First-principles data

We ran r2SCAN+rVV10 on Rb3Y2ScS6 [C2/m] and found that its bulk over shear modulus is 1.61, its longitudinal sound speed is 5.07 km/s, its transverse sound speed is 2.96 km/s, its mean sound speed is 3.28 km/s, its Debye temperature is 330 K and its minimum lattice thermal conductivity is 0.70 W/(m K).
We ran DFT-r2SCAN on Rb2PdF2IBr [Pm] (remark: doubtful) and found that its hole mass (harmonic mean over directions) is 1.332 m_e.
When Ca3PaHf3TaO14 [R-3m] is calculated with DFT-r2SCAN, the bulk modulus is 163 GPa.
We ran r2SCAN+rVV10 on KNiPS4 [P4_2/mnm] and found that its bulk modulus is 21 GPa.
When Y2GeCl2 [R-3m] is calculated with r2SCAN+rVV10, the volume is 26.3 Å³ per atom.
We ran DFT-HSE06 on MnTaO4 [Cmmm] and found that its theoretical band gap is 2.91 eV.
When Bi(TeO3)F [P2_1/m] is calculated with DFT-r2SCAN, the volume is 18.7 Å³ per atom.
We ran DFT-HSE06 on a Ti atom occupying an In lattice site (TiIn) (site 3 of 3) in In3N2P [Cmc2_1] (site fraction 1/12) and found that its density of states within about 0.4 eV of the Fermi level is 0.054 states/eV per atom, its spin polarisation near the Fermi level is 57.77 %, its net spin moment of the cell is 0.991 μB and its largest spin moment on one atom is 0.679 μB.
When a Nb atom occupying a vanadium lattice site (Nb_V) in RbVN2 [Fd-3m] (12.5% Nb substitution) is calculated with r2SCAN+D3(BJ), the theoretical widest gap near the Fermi level is 0.889 eV and the theoretical gap between filled and empty levels is 0.889 eV.
When Ge substituting for Te in Sb2Se2Te [R3m] (1 in 7) is calculated with MACE-MPA-0 (machine-learned potential) (remark: doubtful: it includes the strain energy of another functional's geometry), the substitution energy is 1.26 eV.
When MgPb2I6 [C2/m] is calculated with rVV10, the hole mass (harmonic mean over directions) is 0.663 m_e, the shear modulus (Hill average) is 6.81 GPa, the Young's modulus (Hill average) is 18.02 GPa and the Poisson's ratio (Hill average) is 0.323.
When a (1 3 0) slab of LaSi2P6 [Cmc2_1] (terminated by P over P and 3 P, from the bulk band edges) is calculated with DFT-HSE06, the surface ionization energy is 5.24 eV.
We ran DFT-r2SCAN on a (01-11) slab of Pt2ZnAl2 [P-3m1] (terminated by Al over Pt) and found that its tensile surface stress averaged over directions is 0.5 N/m.
We ran r2SCAN+rVV10 on RbK2CdCl5 [Immm] and found that its mean electron effective mass is 0.53 electron masses.
We ran r2SCAN+rVV10 on Cd2AlAsS2 [R3m] and found that its density is 4.50 g/cm³, its energy above competing phases is -6 meV/atom and its cohesive energy is 3.34 eV/atom.
When Sr3(BO3)2 [R-3c] is calculated with the RPA on formation and cohesion (on r2SCAN's orbitals), the formation energy by the RPA is -3.14 eV per atom and the cohesive energy by the RPA is 5.91 eV per atom.
We ran DFT-r2SCAN on Ca2Rh3IrGa4 [P-4m2] and found that its bulk modulus is 118 GPa.
When electrons in NaNdSe2 [R-3m] is calculated with DFT-HSE06, the highest power factor over relaxation time (300 K) is 11 ×10¹⁰ W/(m K² s), the highest power factor over relaxation time (600 K) is 31 ×10¹⁰ W/(m K² s) and the highest power factor over relaxation time (900 K) is 56 ×10¹⁰ W/(m K² s).
When Ia-3 Gd2O3(110) on Fm-3m Xe(110) is calculated with r2SCAN+rVV10 with HSE06 band edges (remark: 4f levels left out), the valence offset (film less substrate) is 2.43 eV and the conduction offset (film less substrate) is 0.85 eV.
We ran DFT-r2SCAN on NaEuGdH6 [P3] and found that its magnetisation is 1.48 T.
We ran MS2 on InAl3P3As [Pm] and found that its theoretical band gap is 2.03 eV.
We ran DFT-r2SCAN on NiSn2 [P-1] and found that its permittivity at 633 nm (ε1) is -11 and its permittivity at 633 nm (ε2) is 23.
When Al2SnS4 [Cmcm] is calculated with DFT-r2SCAN, the density is 3.781 g/cm³, the mean distance to the nearest neighbour is 2.435 Å, the lattice constant a is 3.666 Å, the lattice constant b is 12.01 Å, the lattice constant c is 12.01 Å and the mean distance from the Al site to its 6 nearest neighbours is 2.474 Å.
We ran DFT-r2SCAN on manganese carbodiimide (MnCN2) [P6_3/mmc] and found that its density is 3.48 g/cm³, its energy above competing phases is -12 meV/atom and its cohesive energy is 5.41 eV/atom.
We ran DFT-HSE06 on K4GaBr5 [I4] and found that its lowest optical phonon at the zone centre (negative if imaginary) is 39.82 cm⁻¹.
When olivine MgNiSiO4 is calculated with r2SCAN+U, the bulk over shear modulus is 1.76, the longitudinal sound speed is 8.02 km/s, the transverse sound speed is 4.56 km/s, the mean sound speed is 5.07 km/s, the Debye temperature is 696 K and the minimum lattice thermal conductivity is 2.0 W/(m K).
We ran DFT-r2SCAN on Sc4RhZn [F-43m] and found that its formation energy is -0.50 eV per atom.
We ran HSE06+SOC on holes in Cs2PtH6 [Fm-3m] and found that its Seebeck coefficient at 900 K (doping 1e+18 per cm³) is 822 μV/K, its Seebeck coefficient at 900 K (doping 1e+19 per cm³) is 624 μV/K, its Seebeck coefficient at 900 K (doping 1e+20 per cm³) is 425 μV/K and its Seebeck coefficient at 900 K (doping 1e+21 per cm³) is 228 μV/K.
We ran r2SCAN+rVV10 with HSE06 band edges on a C atom occupying an O lattice site (CO) in Ba4O3 [P-43m] and found that its transition level below conduction band (0/-1) is 0.41 eV.
We ran r2SCAN+rVV10 on C5H8N6O [P-1] and found that its elastic constant (C11) is 58.4 GPa, its elastic constant (C12) is 18.4 GPa, its elastic constant (C13) is 14.2 GPa, its elastic constant (C22) is 23.5 GPa, its elastic constant (C23) is 10.0 GPa and its elastic constant (C33) is 41.3 GPa.
We ran DFT-r2SCAN on Pd5Sn7 [I4mm] and found that its interband ε2 (0.5 eV) is 108, its interband ε2 (0.75 eV) is 67, its interband ε2 (1 eV) is 54, its interband ε2 (1.25 eV) is 39, its interband ε2 (1.5 eV) is 36 and its interband ε2 (2 eV) is 23.
We ran DFT-r2SCAN on BiAlO3 [Pmc2_1] (remark: signs depend on the cell's orientation) and found that its Pockels coefficient (r51) is 9.84 pm/V, its Pockels coefficient (r33) is 8.51 pm/V, its Pockels coefficient (r42) is 5.99 pm/V, its Pockels coefficient (r23) is 4.89 pm/V and its Pockels coefficient (r13) is 2.72 pm/V.